When CdHg5S2Se4 [P1] is calculated with B3PW91 (remark: doubtful: the run may have ended in a false, metastable or unconverged electronic or spin state), the calculated band gap is 0.4 eV.

When Ag2GeS3 (110) [Cmc2_1] with a LiBr (110) [Fm-3m] overlayer, lattice match 2 is calculated with r2SCAN+rVV10, the work of separation (WoS) is 0.350 J m⁻², the minimum interfacial distance is 2.42 Å and the interface dipole barrier is -0.804 eV.

When a lithium dopant on a germanium site in orthorhombic GeSe is calculated with HSE06, the acceptor ionization energy (0/-) is 0.04 eV and the (0/-) thermodynamic transition level below the conduction band edge is 1.31 eV.

When Mg3CuAl3Si2 [P-62m, no. 189] is calculated with r²SCAN, the bare intraband plasma frequency ħω_p is 4.44 eV, the lowest bare plasma energy over all polarisations is 4.35 eV, the lowest plasmon energy ħω_pl is 15.33 eV, the localised surface plasmon Q factor (−ε1/ε2) for 633 nm light is 0.08, the αs (opaque sample) is 38 % and the fraction of daylight transmitted by a 10-nm-thick film is 11 %.

We ran r2SCAN + spin-orbit coupling on electrons in the conduction band of Zr3Pd4Bi2Sb2 [I-42m, no. 121] (remark: The undoped crystal's own electrons and holes change the coefficient by 10 μV/K or more up to 10¹⁸ per cm³ at 600 K and up to 10¹⁹ at 900 K, and the second set's often at heavier doping and lower temperature too. Those values hang on the gap, and on giving electrons and holes the same relaxation time. HSE06 gives these bands a gap of 0.58 eV) and found that its maximum S²σ/τ at 300 K for abs(S) ≥ 100 μV/K is 2.6 ×10¹⁰ W/(m K² s).

When LiGa2NbO6 [C2/c] is calculated with HSE06, the calculated band gap is 4.9 eV.

When TlBiMgBr6 [P-31c, no. 163] is calculated with r2SCAN+rVV10, the cell volume per atom is 34 Å³ per atom.

When ZrCl4 [P2/c, no. 13] (for T = 300 K) is calculated with r2SCAN+rVV10, the lattice thermal conductivity κL is 0.67 W/mK, the monoisotopic lattice thermal conductivity is 0.67 W/mK, the κL at 100 nm grain size is 0.59 W/mK, the lattice thermal diffusivity is 0.47 mm²/s, the heat capacity at constant volume (Cv) is 1.41 MJ/(m³ K) and the heat-capacity-weighted relative anharmonic linewidth (% of phonon frequency) is 4.6.

When NaBH4 [P42/nmc] is calculated with SCAN (remark: in the model cell's axes, which needn't be the real crystal's), the elastic tensor component C11 is 47.8 GPa, the elastic tensor component C12 is 10.4 GPa, the elastic tensor component C13 is 13.1 GPa, the elastic tensor component C33 is 52.7 GPa, the elastic tensor component C44 is 8.9 GPa and the elastic tensor component C66 is 9.0 GPa.

We ran r²SCAN on Nb3GaN [Cmcm] and found that its perceptual lightness L* is 80, its a* is -1, its CIE b* is 2 and its CIELAB chroma is 2.

When SrScAsO [Pmc2_1, no. 26] is calculated with r2SCAN shifted to the HSE06 gap, the calculated E_onset − Eg is 0.18 eV, the direct optical absorption onset E_onset at 10 μm⁻¹ is 2.76 eV, the direct optical absorption coefficient α at λ = 589 nm is 0.00 per μm and the theoretical maximum power conversion efficiency of a 0.5 μm thick solar cell from direct absorption is 13.8 %.

We ran r2SCAN+rVV10 with HSE06 band edges on interstitial S in Rb3Pr3P4S16 [P-1] (in the growth that favours it most) and found that its formation energy with the Fermi level at midgap is 0.85 eV.